DFT results

At the r2SCAN+rVV10 level, trigonal Mo2CrS2Se4 (#156) (-1% biaxial strain parallel to (0001)) (remark: not the ground state; doubtful) shows an out-of-plane strain ε_⊥ for the (0001) orientation of 0.604 %.